Calculated properties

Co₂VTe₃ [P2₁/m, no. 11] / r2SCAN+rVV10 / Fermi-level density of states: 0.39 per eV per atom
Nb2CoP [P21/m] / DFT-r2SCAN / average atomic basin volume of niobium from Bader analysis: 14.0 Å³ / average atomic basin volume of cobalt from Bader analysis: 13.6 Å³ / average atomic basin volume of phosphorus from Bader analysis: 16.3 Å³
Na₅PuO₆ [C2/m, no. 12], P_O defect (site 1 of 2), 1 out of 18 / DFT-PBEsol / lattice constant a: 5.886 Å / b-axis length: 10.11 Å / unit-cell parameter c: 5.781 Å / average distance from the dopant atom to the nearest neighboring atom: 2.542 Å / relative variation of the volume per atom: 4.287 %
Sc2ZrP3 [Pnma] / DFT-r2SCAN / average atomic basin volume of scandium from Bader analysis: 10.5 Å³ / average atomic basin volume of zirconium from Bader analysis: 13.5 Å³ / average atomic basin volume of phosphorus from Bader analysis: 25.8 Å³